DFT results

compound; space group; system; functional; remark; result; measured
NaCeBrCl4; C2/m, #12; -; r2SCAN+rVV10 shifted to the HSE06 gap; -; "calculated onset energy in excess of the band gap Eg 0.17 eV; photon energy hν at the 10 per micron onset of direct absorption 2.92 eV; α at 589 nm (direct transitions only) 0.00 per μm; ideal solar cell efficiency for a 0.5 μm thick absorber with direct absorption only 7.5 %"; -
In6S7; P21/m, #11; +1.5% (001) biaxial strain, out-of-plane dimension fixed; r2SCAN; -; "average nearest-neighbor distance ⟨dNN⟩ 2.612 angstrom; minimum first-shell distance around In 2.527 angstrom; maximum first-shell In–neighbour separation r_max 3.146 angstrom"; -
PrH3; Pmmn, #59; -; r2SCAN; -; "volumetric mass density 5.65 g/cc; formation energy with respect to competing phases 30 meV atom⁻¹"; PrH3 (amorphous): density = 5.5 g/cm³
Ga2Sn2O3; P-3, #147; -; r2SCAN+rVV10; -; mean atomic volume 17 Å^3/atom; -
Ba2ZnSe3; Pnma, #62; at T = 300 K; r2SCAN+rVV10; -; "phonon thermal conductivity along the a axis 1.2 W m⁻¹ K⁻¹; lattice thermal conductivity κl in the b direction 2.1 W m⁻¹ K⁻¹; lattice thermal conductivity along the c axis 1.2 W m⁻¹ K⁻¹"; -
CoSnF6; R-3, #148; -; PET-OMat-S (machine-learned potential); -; softest optical mode frequency at q = 0 (negative if unstable) 98.37 cm⁻¹; -
Rh2SnSb; Pmn21, #31; -; r2SCAN; -; "interband imaginary permittivity ε″ at 0.5 eV 5.7; interband imaginary permittivity ε″ at 0.75 eV 14; interband imaginary permittivity ε″ at 1 eV 22; interband imaginary permittivity ε″ at 1.25 eV 24; interband imaginary permittivity ε″ at 1.5 eV 25; interband imaginary permittivity ε″ at 2 eV 21"; -
CsAlSe2; C2/c, #15; -; SCAN; -; total magnetic moment per atom 0.0 μB per atom; -
CsYZnTe3; Cmcm; -; r2SCAN+rVV10; -; "Pugh's ductility index (B/G) 1.56; compressional wave velocity 2.85 km s⁻¹; vt 1.68 km s⁻¹; Debye-averaged speed of sound 1.86 km s⁻¹; Debye temperature TD 168 K; theoretical minimum κL 0.32 W m⁻¹ K⁻¹"; -
a-Al2SiO5; -; substitutional copper impurity at the aluminum site, averaged over sites; HSE06; "this method failed its lab check; a learned potential made the glass; HSE06 spreads holes too much in silica"; "trap level Et − Ev (0/-1) 1.38 eV; trap depth Ec − Et (0/-1) 4.36 eV; trap level Et − Ev (-1/-2) 4.28 eV; trap depth Ec − Et (-1/-2) 1.45 eV"; -
K5FeO4; Pbca, #61; -; r2SCAN+U; -; "effective electron mass in the a direction 0.51 m_0; electron effective mass along the c axis 0.55 m_0; me*[010] 0.56 m_0"; -
Na7BiO6; R3, #146; -; TASK; -; electron band mass 0.82 m_0; -
Ba3Sr4Ca; Immm; -; r2SCAN; -; volumetric mass density 2.84 g/cc; -
amorphous Mg1O0.61N0.26 on Si3Ge; -; -; r2SCAN with hybrid band edges; "a learned potential made the glass; this method failed its lab check"; "conduction band offset (CBO, barrier for electrons) 0.567 eV; valence band offset (VBO, barrier for holes) 1.772 eV"; -
Rb3Mn2Br7; I4/mmm, #139; -; r2SCAN + SOC; -; "anisotropy constant K -0.018 MJ/m³; anisotropy energy E_ani -0.021 meV per magnetic atom"; -
CsVBr3; P63/mmc, #194; -; r2SCAN+U+rVV10; -; "m*_DOS (electrons) 4.4 m_0; effective density of states in the conduction band at 300 K 2.3e+20 cm^-3; energy difference from the first conduction band to the next with the same spin 0.00 eV; hole effective mass 8.0 m_0; density-of-states mass md* for holes 13 m_0; effective density of states for holes at T = 300 K 1.2e+21 cm^-3"; -
GaAlF4; C2/m, #12; -; r2SCAN+rVV10 shifted to the HSE06 gap; -; "n(0) 1.66; high-frequency relative permittivity 2.76; n at 589 nm 1.70; birefringence in the long-wavelength limit 0.070; Δn(589 nm) 0.089; νd 24"; -
InGa5Al; P4/mmm, #123; -; r2SCAN; -; "In-5s N(EF) per eV per In atom 0.11; In-5p N(EF) per eV per In atom 0.25; Ga-4s N(EF) per eV per Ga atom 0.099; Ga-4p N(EF) per eV per Ga atom 0.23; Al-3p N(EF) per eV per Al atom 0.17"; -
C6H6S5; P21/c, #14; -; r2SCAN+rVV10; -; "hole eff. mass (a direction) 1.9 m_0; mh* (∥ b) 4.0 m_0; hole effective mass along c 49 m_0"; -
NaNbO3; I41, #80; -; r2SCAN; -; "volumetric mass density 3.38 g/cc; formation energy with respect to competing phases 207 meV atom⁻¹; crystal binding energy relative to isolated atoms 5.74 eV/atom"; NaNbO3 (orthorhombic, Pbcm): density = 4.55 g/cm³
HfCoAs2; P4/nmm, #129; -; r2SCAN; -; "hyperbolic bandwidth 0.00 eV; average interband ε₂ between 800 and 2500 nm 43"; -
Cr2GaC; P63/mmc, #194; -; vdW-DF2; in its own antiferromagnetic order; total magnetic moment per atom 0.0 μB per atom; -
Pt2PdNi6; P42/mnm; (100) surface, 15.3 Å film; r2SCAN; -; total magnetic moment per atom 0.7 μB per atom; -
Cs2Ga3; I4/mmm, #139; -; r2SCAN + SOC; -; "SOC-induced valence-band spin splitting 0.00 meV; valence-band spin-splitting coefficient α 0.00 eV Å; conduction-band spin splitting 0.00 meV; spin-splitting coefficient α for conduction electrons 0.00 eV Å"; -